Simulation summary

When Rb2CeSc2S6 in C2/m is calculated with r2SCAN+rVV10, the EFG V$_{zz}$ (Rb) is -6.63 ×10²¹ V/m², the Rb-site field-gradient asymmetry parameter is 0.04, the Rb NQCC (absolute value) is 21.4 MHz, the highest zero-field quadrupole resonance frequency of the Rb nuclei is 10.7 MHz, the EFG V$_{zz}$ (Ce) is 8.32 ×10²¹ V/m² and the Ce-site field-gradient asymmetry parameter is 0.02.
We ran DFT-r2SCAN on Cd$_{4}$OS$_{3}$ in Pmn2$_{1}$ and found that its a-axis hole mass m$_{h}$,a is 0.67 m0, its hole effective mass along the b axis is 1.9 m0 and its effective mass of holes in the c direction is 2.3 m0.
When LiSr4Si4N8F in P4nc is calculated with DFT-r2SCAN, the computed direct gap E$_{g}$^dir is 2.74 eV.
When Ca$_{3}$Pt$_{9}$SiB$_{2}$ in P$\bar{3}$m1 is calculated with DFT-r2SCAN, the volume-specific absorption cross-section σ$_{abs}$/V of a small sphere in H₂O (400–700 nm) is 17 μm²/μm³ and the volume-specific absorption cross-section σ$_{abs}$/V of a small sphere in H₂O (700–1350 nm) is 4.7 μm²/μm³.
We ran r2SCAN + spin-orbit coupling on 6H-perovskite Ba$_{3}$InRu$_{2}$O$_{9}$ and found that its magnetic anisotropy energy density is -3.49 MJ/m³ and its MAE is -2.3 meV per magnetic atom.
We ran DFT-r2SCAN on strontium gallium sulfide (SrGaS$_{3}$) in P$\bar{1}$ and found that its phonon contribution to the Helmholtz free energy (T = 50 K) is 36 meV atom⁻¹, its phonon contribution to the Helmholtz free energy (T = 100 K) is 32 meV atom⁻¹, its phonon contribution to the Helmholtz free energy (T = 200 K) is 13 meV atom⁻¹, its phonon contribution to the Helmholtz free energy (T = 298 K) is -16 meV atom⁻¹, its phonon contribution to the Helmholtz free energy (T = 600 K) is -146 meV atom⁻¹ and its phonon contribution to the Helmholtz free energy (T = 1000 K) is -378 meV atom⁻¹.
We ran DFT-HSE06 on Ti2ZrNi4Sb4 in I-42m (remark: without LO-TO splitting) and found that its highest-frequency Γ mode without LO–TO splitting is 276 cm⁻¹.
When Ca2FeCuAs2 in P-6m2 is calculated with DFT-r2SCAN, the max. atomic moment is 2.62 μ_B, the net magnetization is 0.00 T, the magnitude of the spin polarisation P at the Fermi energy is 0.00 % and the lowest energy among non-FM spin configurations, referenced to FM is -128 meV per magnetic atom.
We ran r2SCAN+U on GdMn2O5 in Pbam and found that its phonon contribution to the Helmholtz free energy (T = 50 K) is 71 meV atom⁻¹, its phonon contribution to the Helmholtz free energy (T = 100 K) is 70 meV atom⁻¹, its phonon contribution to the Helmholtz free energy (T = 200 K) is 63 meV atom⁻¹, its phonon contribution to the Helmholtz free energy (T = 298 K) is 49 meV atom⁻¹, its phonon contribution to the Helmholtz free energy (T = 600 K) is -29 meV atom⁻¹ and its phonon contribution to the Helmholtz free energy (T = 1000 K) is -187 meV atom⁻¹.
We ran DFT-r2SCAN on sodium platinum oxide (Na$_{2}$PtO$_{2}$) in Immm (at 600 K) and found that its frequency at 50% cumulative lattice thermal conductivity for 100 nm grains is 106 cm⁻¹ and its frequency at 90% cumulative lattice thermal conductivity for 100 nm grains is 221 cm⁻¹.
We ran DFT-HSE06 on N vacancy in Mg3MoN4 in Pmn21 (site 4b at 0.23 0.68 0.6) (remark: further charges may be stable) and found that its transition level ε(2+/+) measured from the VBM is 0.78 eV, its transition level ε(2+/+) measured down from the CBM is 3.47 eV, its transition level ε(+/0) measured from the VBM is 3.07 eV, its transition level ε(+/0) measured down from the CBM is 1.19 eV, its transition level ε(0/-) measured from the VBM is 3.63 eV and its transition level ε(0/-) measured down from the CBM is 0.62 eV.
When strontium gallium nitride (Sr$_{3}$Ga$_{2}$N$_{4}$) in Pnna is calculated with DFT-r2SCAN, the E(VB) − E(VB−1) is 0.00 eV.
When ScFeSi in Pnma is calculated with DFT-r2SCAN, the fractional change in magnetic moment per fractional change in volume is 1.28 and the K is 111 GPa.
When calcium cerium molybdenum oxide (Ca$_{2}$CeMoO$_{6}$) in P2$_{1}$/c is calculated with r2SCAN+U, the Mo NQCC (absolute value) is 6.15 MHz and the highest zero-field quadrupole resonance frequency of the Mo nuclei is 1.83 MHz.
When lanthanum cobalt hafnium oxide (La$_{2}$CoHfO$_{6}$) in P2$_{1}$/c (at 300 K) is calculated with r2SCAN+U, the lattice contribution to the thermal conductivity parallel to a is 4.2 W m-1 K-1, the lattice thermal conductivity along the b axis is 3.3 W m-1 K-1 and the c-axis lattice thermal conductivity is 4.0 W m-1 K-1.
We ran DFT-r2SCAN on the Ta-Ni-Cu compound TaNi$_{5}$Cu$_{2}$ in I4/mmm (remark: metallic, and in good metals electrons carry most of the heat) and found that its bulk/shear modulus ratio is 2.43, its v$_{l}$ is 5.50 km s⁻¹, its transverse speed of sound is 2.84 km s⁻¹, its Debye sound velocity v$_{D}$ is 3.18 km s⁻¹, its Debye temperature θ$_{D}$ is 419 K and its minimum lattice thermal conductivity κ$_{min}$ is 1.2 W m-1 K-1.
We ran DFT-r2SCAN on niobium tin arsenide (Nb$_{12}$Sn$_{3}$As) in Pmmm and found that its imaginary part of the dielectric constant due to interband transitions at 0.5 eV is 85, its imaginary part of the dielectric constant due to interband transitions at 0.75 eV is 53, its imaginary part of the dielectric constant due to interband transitions at 1 eV is 38, its imaginary part of the dielectric constant due to interband transitions at 1.25 eV is 39, its imaginary part of the dielectric constant due to interband transitions at 1.5 eV is 36 and its imaginary part of the dielectric constant due to interband transitions at 2 eV is 27.
When a missing Cd atom in Ag$_{2}$CdZn$_{3}$Ga$_{2}$S$_{8}$ in P1 (in the growth that favours it most) is calculated with r2SCAN with HSE06 band edges (remark: further charges may be stable), the formation energy (E$_{F}$ = E$_{g}$/2) is 1.21 eV.
When the Mg-Zr compound Mg$_{7}$Zr in I4/mmm is calculated with DFT-r2SCAN, the second-order elastic constant C$_{11}$ is 70.5 GPa, the second-order elastic constant C$_{12}$ is 34.1 GPa, the second-order elastic constant C$_{13}$ is 36.1 GPa, the second-order elastic constant C$_{33}$ is 63.9 GPa, the second-order elastic constant C$_{44}$ is 51.7 GPa and the second-order elastic constant C$_{66}$ is 42.5 GPa.
When cesium tantalum sulfide (Cs$_{3}$TaS$_{4}$) in I$\bar{4}$2m is calculated with DFT-r2SCAN, the hole effective mass m$_{h}$* harmonically averaged over directions is 2.449 m0.
We ran r2SCAN+U on Mn3Fe2O8 in Pmn21 and found that its energy above the convex hull is 35 meV atom⁻¹ and its volumetric mass density is 4.97 g/cm³.
We ran DFT-r2SCAN on Ti$_{2}$GaC MAX phase in P6$_{3}$/mmc (at 300 K) and found that its median mean free path of heat-carrying phonons is 68 nm, its median group velocity v$_{g}$ of the heat carriers is 4.1 km s⁻¹ and its median lifetime of heat-carrying phonons is 16 ps.
We ran r2SCAN+U on copper nickel oxide (CuNiO$_{2}$) in C2/m and found that its enthalpy of formation is -1.0 eV atom⁻¹.
We ran r2SCAN with HSE06 band edges on a La dopant on a Sr site in double perovskite Sr$_{2}$ScTaO$_{6}$ in P2$_{1}$/c (in the growth that favours it most) (remark: further charges may be stable) and found that its formation energy (E$_{F}$ = E$_{g}$/2) is -1.70 eV.
We ran DFT-r2SCAN on scheelite-type lutetium orthovanadate (-1.2% biaxial strain in the (110) plane) and found that its strain energy E$_{s}$ is 2.928 meV atom⁻¹ and its mean in-plane stress σ$_{∥}$ (positive = tensile) is -2.859 GPa.
We ran DFT-HSE06 on the (111) surface of manganese scandium selenide (MnSc$_{2}$Se$_{4}$) in Fd$\bar{3}$m (outermost layer a half-occupied layer of Sc, subsurface Mn, from the bulk band edges) and found that its E$_{vac}$ − E$_{CBM}$ is 3.7 eV.
We ran r2SCAN-L on C$_{2}$H$_{2}$N$_{2}$O in Pnma and found that its hole effective mass m$_{h}$* harmonically averaged over directions is 4.211 m0.
When a free-standing 2D crystal of hafnium zirconium titanium telluride (Hf$_{2}$ZrTiTe$_{8}$) in C2/m (2 layers) is calculated with DFT (LDA), the WF is 5.1 eV.
We ran r2SCAN with HSE06 band edges on a missing Ag atom in Ag$_{2}$HgGeS$_{4}$ in I$\bar{4}$2m (in the growth that favours it most) (remark: further charges may be stable) and found that its formation energy (E$_{F}$ = E$_{g}$/2) is 0.38 eV.
When the W-Ir-Ga compound WIr$_{3}$Ga$_{2}$ in P4/mmm is calculated with DFT-r2SCAN, the distance between the nearest iridium and gallium atoms is 2.61 angstrom and the distance between the nearest tungsten and iridium atoms is 2.74 angstrom.
When Co$_{10}$Ge$_{3}$Si$_{7}$ in P2$_{1}$ is calculated with DFT-r2SCAN, the enthalpy of formation is -0.3 eV atom⁻¹.
When Cs$_{4}$Os$_{2}$OCl$_{10}$ in Pbca is calculated with r2SCAN+rVV10 shifted to the HSE06 gap, the computed absorption onset relative to the band gap is 0.03 eV, the energy at which direct absorption first reaches 10 per micrometre is 2.17 eV and the direct-transition absorption coefficient α(589 nm) is 0.22 per μm.